Computed values

With r²SCAN+rVV10, we obtain for Rb2In2Sb2O (space group C2/m) an energy above the convex hull of 26 meV atom⁻¹, a cohesive energy (E_coh) of 3.05 eV per atom, a theoretical density of 5.12 g/cm^3 and a ΔH_f (incl. SOC) of -0.848 eV per atom.
Calculations on Ba4FeIrO8 (barium iron iridium oxide) (space group Cmmm) with time-dependent r²SCAN yield an energy of the dominant peak in the electron energy-loss spectrum from time-dependent DFT of 28.1 eV.